Simulation summary

crystal  symmetry  functional  result
InAl2P3  Imm2  GFN1-xTB (tight binding)  unit cell volume (Z = 2) 275.6 Å³
orthorhombic BeBrCl  No. 55  MACE-MPA-0+D3(BJ) (machine-learned potential)  conventional cell volume (12 atoms) 302.8 Å³